tetragonal Li6MoN4 [P42/nmc], mobile electrons; r2SCAN + spin-orbit coupling; Seebeck coefficient S at T = 600 K and doping concentration 1e+18 cm⁻³: -730 uV/K; Seebeck coefficient S at T = 600 K and doping concentration 1e+19 cm⁻³: -532 uV/K; Seebeck coefficient S at T = 600 K and doping concentration 1e+20 cm⁻³: -335 uV/K; Seebeck coefficient S at T = 600 K and doping concentration 1e+21 cm⁻³: -151 uV/K
minrecordite CaZn(CO3)2, hole-type charge carriers; HSE06 + spin-orbit coupling; Seebeck coefficient S at T = 600 K and doping concentration 1e+18 cm⁻³: 819 uV/K; Seebeck coefficient S at T = 600 K and doping concentration 1e+19 cm⁻³: 621 uV/K; Seebeck coefficient S at T = 600 K and doping concentration 1e+20 cm⁻³: 423 uV/K; Seebeck coefficient S at T = 600 K and doping concentration 1e+21 cm⁻³: 228 uV/K
hexagonal LiPrGe [P-62m], hole-type charge carriers; HSE; Seebeck coefficient S at T = 600 K and doping concentration 1e+18 cm⁻³: -36 uV/K; Seebeck coefficient S at T = 600 K and doping concentration 1e+20 cm⁻³: 92 uV/K; Seebeck coefficient S at T = 600 K and doping concentration 1e+21 cm⁻³: 99 uV/K
tetragonal Ca4Sb2S [I-42d], mobile electrons; HSE06 + spin-orbit coupling; Seebeck coefficient S at T = 600 K and doping concentration 1e+18 cm⁻³: -656 uV/K; Seebeck coefficient S at T = 600 K and doping concentration 1e+19 cm⁻³: -460 uV/K; Seebeck coefficient S at T = 600 K and doping concentration 1e+20 cm⁻³: -278 uV/K; Seebeck coefficient S at T = 600 K and doping concentration 1e+21 cm⁻³: -142 uV/K
orthorhombic Cs2BeF4 [Pnma], hole-type charge carriers; r2SCAN + spin-orbit coupling (remark: The holes are so heavy that they may hop rather than move in bands, which the calculation assumes); Seebeck coefficient S at T = 600 K and doping concentration 1e+18 cm⁻³: 839 uV/K; Seebeck coefficient S at T = 600 K and doping concentration 1e+19 cm⁻³: 641 uV/K; Seebeck coefficient S at T = 600 K and doping concentration 1e+20 cm⁻³: 442 uV/K; Seebeck coefficient S at T = 600 K and doping concentration 1e+21 cm⁻³: 244 uV/K
orthorhombic SiP, hole-type charge carriers; HSE06 + spin-orbit coupling; Seebeck coefficient S at T = 600 K and doping concentration 1e+18 cm⁻³: 635 uV/K; Seebeck coefficient S at T = 600 K and doping concentration 1e+19 cm⁻³: 437 uV/K; Seebeck coefficient S at T = 600 K and doping concentration 1e+20 cm⁻³: 245 uV/K; Seebeck coefficient S at T = 600 K and doping concentration 1e+21 cm⁻³: 85 uV/K
ZnInAsTe [R3m], holes; HSE06 + spin-orbit coupling; Seebeck coefficient S at T = 600 K and doping concentration 1e+18 cm⁻³: 548 uV/K; Seebeck coefficient S at T = 600 K and doping concentration 1e+19 cm⁻³: 351 uV/K; Seebeck coefficient S at T = 600 K and doping concentration 1e+20 cm⁻³: 170 uV/K; Seebeck coefficient S at T = 600 K and doping concentration 1e+21 cm⁻³: 61 uV/K
Ba2SiP2 [P21/c], holes; r2SCAN + spin-orbit coupling (remark: The undoped crystal's own electrons and holes change the coefficient by 10 μV/K or more up to 10¹⁸ per cm³ at 600 K and up to 10¹⁹ at 900 K, and the second set's often at heavier doping and lower temperature too. Those values, of which some even have their sign reversed, hang on the gap, and on giving electrons and holes the same relaxation time. r2SCAN usually makes a gap too narrow. HSE06 gives these bands a gap of 0.80 eV); Seebeck coefficient S at T = 600 K and doping concentration 1e+18 cm⁻³: 406 uV/K; Seebeck coefficient S at T = 600 K and doping concentration 1e+19 cm⁻³: 369 uV/K; Seebeck coefficient S at T = 600 K and doping concentration 1e+20 cm⁻³: 192 uV/K; Seebeck coefficient S at T = 600 K and doping concentration 1e+21 cm⁻³: 81 uV/K
orthorhombic Sr2PbO4 [Pbam], mobile electrons; r2SCAN + spin-orbit coupling; Seebeck coefficient S at T = 600 K and doping concentration 1e+18 cm⁻³: -469 uV/K; Seebeck coefficient S at T = 600 K and doping concentration 1e+19 cm⁻³: -275 uV/K; Seebeck coefficient S at T = 600 K and doping concentration 1e+20 cm⁻³: -109 uV/K
hexagonal Sr4Ta2O9 [P63/m], mobile electrons; r2SCAN + spin-orbit coupling; Seebeck coefficient S at T = 600 K and doping concentration 1e+18 cm⁻³: -628 uV/K; Seebeck coefficient S at T = 600 K and doping concentration 1e+19 cm⁻³: -431 uV/K; Seebeck coefficient S at T = 600 K and doping concentration 1e+20 cm⁻³: -241 uV/K; Seebeck coefficient S at T = 600 K and doping concentration 1e+21 cm⁻³: -92 uV/K
monoclinic Mg3Hf2TiN6 [C2/m], hole-type charge carriers; HSE06 + spin-orbit coupling; Seebeck coefficient S at T = 600 K and doping concentration 1e+18 cm⁻³: 631 uV/K; Seebeck coefficient S at T = 600 K and doping concentration 1e+19 cm⁻³: 435 uV/K; Seebeck coefficient S at T = 600 K and doping concentration 1e+20 cm⁻³: 258 uV/K; Seebeck coefficient S at T = 600 K and doping concentration 1e+21 cm⁻³: 125 uV/K
BaSi4O9 [P321], holes; r2SCAN + spin-orbit coupling; Seebeck coefficient S at T = 600 K and doping concentration 1e+18 cm⁻³: 740 uV/K; Seebeck coefficient S at T = 600 K and doping concentration 1e+19 cm⁻³: 542 uV/K; Seebeck coefficient S at T = 600 K and doping concentration 1e+20 cm⁻³: 344 uV/K; Seebeck coefficient S at T = 600 K and doping concentration 1e+21 cm⁻³: 152 uV/K
orthorhombic La3NbO7 [Cmcm], hole-type charge carriers; r2SCAN + spin-orbit coupling; Seebeck coefficient S at T = 600 K and doping concentration 1e+18 cm⁻³: 712 uV/K; Seebeck coefficient S at T = 600 K and doping concentration 1e+19 cm⁻³: 513 uV/K; Seebeck coefficient S at T = 600 K and doping concentration 1e+20 cm⁻³: 317 uV/K; Seebeck coefficient S at T = 600 K and doping concentration 1e+21 cm⁻³: 136 uV/K
orthorhombic Ca4N2S [Cmcm], mobile electrons; r2SCAN + spin-orbit coupling; Seebeck coefficient S at T = 600 K and doping concentration 1e+18 cm⁻³: -502 uV/K; Seebeck coefficient S at T = 600 K and doping concentration 1e+19 cm⁻³: -307 uV/K; Seebeck coefficient S at T = 600 K and doping concentration 1e+20 cm⁻³: -140 uV/K; Seebeck coefficient S at T = 600 K and doping concentration 1e+21 cm⁻³: -68 uV/K
Fe(C4H4N8)(SCN)2·2H2O [P-1], electrons; r2SCAN + spin-orbit coupling (remark: The undoped crystal's own electrons and holes change the coefficient by 10 μV/K or more up to 10¹⁹ per cm³ at 600 K and up to 10²⁰ at 900 K, and the second set's often at heavier doping and lower temperature too. Those values hang on the gap, and on giving electrons and holes the same relaxation time. r2SCAN usually makes a gap too narrow; The electrons are so heavy that they may hop rather than move in bands, which the calculation assumes); Seebeck coefficient S at T = 600 K and doping concentration 1e+18 cm⁻³: -123 uV/K; Seebeck coefficient S at T = 600 K and doping concentration 1e+19 cm⁻³: -469 uV/K; Seebeck coefficient S at T = 600 K and doping concentration 1e+20 cm⁻³: -341 uV/K; Seebeck coefficient S at T = 600 K and doping concentration 1e+21 cm⁻³: -135 uV/K
monoclinic Sr2LaBiO6 [P21/c], mobile electrons; HSE06 + spin-orbit coupling; Seebeck coefficient S at T = 600 K and doping concentration 1e+18 cm⁻³: -555 uV/K; Seebeck coefficient S at T = 600 K and doping concentration 1e+19 cm⁻³: -360 uV/K; Seebeck coefficient S at T = 600 K and doping concentration 1e+20 cm⁻³: -194 uV/K; Seebeck coefficient S at T = 600 K and doping concentration 1e+21 cm⁻³: -83 uV/K
anatase-type TaON, hole-type charge carriers; r2SCAN + spin-orbit coupling; Seebeck coefficient S at T = 600 K and doping concentration 1e+18 cm⁻³: 594 uV/K; Seebeck coefficient S at T = 600 K and doping concentration 1e+19 cm⁻³: 397 uV/K; Seebeck coefficient S at T = 600 K and doping concentration 1e+20 cm⁻³: 209 uV/K; Seebeck coefficient S at T = 600 K and doping concentration 1e+21 cm⁻³: 96 uV/K
ferroelectric LiTaO3 [R3c], mobile electrons; HSE06 + spin-orbit coupling; Seebeck coefficient S at T = 600 K and doping concentration 1e+18 cm⁻³: -769 uV/K; Seebeck coefficient S at T = 600 K and doping concentration 1e+19 cm⁻³: -570 uV/K; Seebeck coefficient S at T = 600 K and doping concentration 1e+20 cm⁻³: -374 uV/K; Seebeck coefficient S at T = 600 K and doping concentration 1e+21 cm⁻³: -188 uV/K
monoclinic ZrTeO5 [C2/c], mobile electrons; r2SCAN + spin-orbit coupling; Seebeck coefficient S at T = 600 K and doping concentration 1e+18 cm⁻³: -519 uV/K; Seebeck coefficient S at T = 600 K and doping concentration 1e+19 cm⁻³: -322 uV/K; Seebeck coefficient S at T = 600 K and doping concentration 1e+20 cm⁻³: -144 uV/K
orthorhombic BaSr2O3 [Immm], mobile electrons; HSE06 + spin-orbit coupling; Seebeck coefficient S at T = 600 K and doping concentration 1e+18 cm⁻³: -598 uV/K; Seebeck coefficient S at T = 600 K and doping concentration 1e+19 cm⁻³: -401 uV/K; Seebeck coefficient S at T = 600 K and doping concentration 1e+20 cm⁻³: -214 uV/K; Seebeck coefficient S at T = 600 K and doping concentration 1e+21 cm⁻³: -67 uV/K
cubic LuRh3C [Pm-3m], hole-type charge carriers; HSE06 + spin-orbit coupling; Seebeck coefficient S at T = 600 K and doping concentration 1e+18 cm⁻³: -7 uV/K; Seebeck coefficient S at T = 600 K and doping concentration 1e+19 cm⁻³: -7 uV/K; Seebeck coefficient S at T = 600 K and doping concentration 1e+20 cm⁻³: 1 uV/K; Seebeck coefficient S at T = 600 K and doping concentration 1e+21 cm⁻³: 65 uV/K
rhombohedral Cu2MgSn3S8 [R-3m], mobile electrons; r2SCAN + spin-orbit coupling (remark: The undoped crystal's own electrons and holes change the coefficient by 10 μV/K or more up to 10¹⁹ per cm³ at 900 K, and the second set's often at heavier doping and lower temperature too. Those values hang on the gap, and on giving electrons and holes the same relaxation time. r2SCAN usually makes a gap too narrow. HSE06 gives these bands a gap of 1.40 eV); Seebeck coefficient S at T = 600 K and doping concentration 1e+18 cm⁻³: -551 uV/K; Seebeck coefficient S at T = 600 K and doping concentration 1e+19 cm⁻³: -373 uV/K; Seebeck coefficient S at T = 600 K and doping concentration 1e+20 cm⁻³: -223 uV/K; Seebeck coefficient S at T = 600 K and doping concentration 1e+21 cm⁻³: -73 uV/K
monoclinic Li2ZnGeS4 [Pc], hole-type charge carriers; r2SCAN + spin-orbit coupling; Seebeck coefficient S at T = 600 K and doping concentration 1e+18 cm⁻³: 695 uV/K; Seebeck coefficient S at T = 600 K and doping concentration 1e+19 cm⁻³: 498 uV/K; Seebeck coefficient S at T = 600 K and doping concentration 1e+20 cm⁻³: 306 uV/K; Seebeck coefficient S at T = 600 K and doping concentration 1e+21 cm⁻³: 140 uV/K
cubic NaPt3O4 [Pm-3n], hole-type charge carriers; r2SCAN + spin-orbit coupling (remark: The undoped crystal's own electrons and holes change the coefficient by 10 μV/K or more up to 10²¹ per cm³ at 300 K, up to 10²¹ at 600 K and up to 10²¹ at 900 K, and the second set's often at heavier doping and lower temperature too. Those values hang on the overlap, and on giving electrons and holes the same relaxation time. r2SCAN can close a real gap); Seebeck coefficient S at T = 600 K and doping concentration 1e+18 cm⁻³: 8 uV/K; Seebeck coefficient S at T = 600 K and doping concentration 1e+19 cm⁻³: 8 uV/K; Seebeck coefficient S at T = 600 K and doping concentration 1e+20 cm⁻³: 8 uV/K; Seebeck coefficient S at T = 600 K and doping concentration 1e+21 cm⁻³: 3 uV/K
hexagonal Ca3GaN3 [P63/m], mobile electrons; r2SCAN + spin-orbit coupling; Seebeck coefficient S at T = 600 K and doping concentration 1e+18 cm⁻³: -417 uV/K; Seebeck coefficient S at T = 600 K and doping concentration 1e+19 cm⁻³: -226 uV/K; Seebeck coefficient S at T = 600 K and doping concentration 1e+20 cm⁻³: -79 uV/K
orthorhombic In3GaO6 [Cmc21], hole-type charge carriers; r2SCAN + spin-orbit coupling (remark: The undoped crystal's own electrons and holes change the coefficient by 10 μV/K or more up to 10¹⁸ per cm³ at 900 K, and the second set's often at heavier doping and lower temperature too. Those values hang on the gap, and on giving electrons and holes the same relaxation time. r2SCAN usually makes a gap too narrow. HSE06 gives these bands a gap of 2.24 eV); Seebeck coefficient S at T = 600 K and doping concentration 1e+18 cm⁻³: 736 uV/K; Seebeck coefficient S at T = 600 K and doping concentration 1e+19 cm⁻³: 538 uV/K; Seebeck coefficient S at T = 600 K and doping concentration 1e+20 cm⁻³: 339 uV/K; Seebeck coefficient S at T = 600 K and doping concentration 1e+21 cm⁻³: 136 uV/K
orthorhombic Li3BS3 [Pnma], mobile electrons; r2SCAN + spin-orbit coupling; Seebeck coefficient S at T = 600 K and doping concentration 1e+18 cm⁻³: -711 uV/K; Seebeck coefficient S at T = 600 K and doping concentration 1e+19 cm⁻³: -513 uV/K; Seebeck coefficient S at T = 600 K and doping concentration 1e+20 cm⁻³: -316 uV/K; Seebeck coefficient S at T = 600 K and doping concentration 1e+21 cm⁻³: -131 uV/K
tetragonal AgBiMo2O8 [I-4m2], hole-type charge carriers; r2SCAN + spin-orbit coupling; Seebeck coefficient S at T = 600 K and doping concentration 1e+18 cm⁻³: 748 uV/K; Seebeck coefficient S at T = 600 K and doping concentration 1e+19 cm⁻³: 549 uV/K; Seebeck coefficient S at T = 600 K and doping concentration 1e+20 cm⁻³: 351 uV/K; Seebeck coefficient S at T = 600 K and doping concentration 1e+21 cm⁻³: 152 uV/K
CuInSnS4 thiospinel [Imma], mobile electrons; r2SCAN + spin-orbit coupling (remark: The undoped crystal's own electrons and holes change the coefficient by 10 μV/K or more up to 10¹⁸ per cm³ at 600 K and up to 10¹⁹ at 900 K, and the second set's often at heavier doping and lower temperature too. Those values hang on the gap, and on giving electrons and holes the same relaxation time. r2SCAN usually makes a gap too narrow. HSE06 gives these bands a gap of 1.32 eV); Seebeck coefficient S at T = 600 K and doping concentration 1e+18 cm⁻³: -535 uV/K; Seebeck coefficient S at T = 600 K and doping concentration 1e+19 cm⁻³: -367 uV/K; Seebeck coefficient S at T = 600 K and doping concentration 1e+20 cm⁻³: -187 uV/K; Seebeck coefficient S at T = 600 K and doping concentration 1e+21 cm⁻³: -53 uV/K
tetragonal AgGaGeSe4 [I-4], mobile electrons; r2SCAN + spin-orbit coupling; Seebeck coefficient S at T = 600 K and doping concentration 1e+18 cm⁻³: -446 uV/K; Seebeck coefficient S at T = 600 K and doping concentration 1e+19 cm⁻³: -263 uV/K; Seebeck coefficient S at T = 600 K and doping concentration 1e+20 cm⁻³: -154 uV/K; Seebeck coefficient S at T = 600 K and doping concentration 1e+21 cm⁻³: -91 uV/K
BaCu2O2 [I41/amd], electrons; r2SCAN + spin-orbit coupling; Seebeck coefficient S at T = 600 K and doping concentration 1e+18 cm⁻³: -469 uV/K; Seebeck coefficient S at T = 600 K and doping concentration 1e+19 cm⁻³: -275 uV/K; Seebeck coefficient S at T = 600 K and doping concentration 1e+20 cm⁻³: -108 uV/K
orthorhombic CuAlHfS4 [Imma], mobile electrons; HSE06 + spin-orbit coupling; Seebeck coefficient S at T = 600 K and doping concentration 1e+18 cm⁻³: -454 uV/K; Seebeck coefficient S at T = 600 K and doping concentration 1e+19 cm⁻³: -262 uV/K; Seebeck coefficient S at T = 600 K and doping concentration 1e+20 cm⁻³: -111 uV/K